Simulation summary

HSE06 run on sodium orthostannate (space group P-1), (2-21) face, terminated by NaO (out of Na4SnO4) over Na3SnO3 (out of Na4SnO4) and Na4SnO4, from the bulk band edges finished: surface ionization potential (IP) = 5.8 eV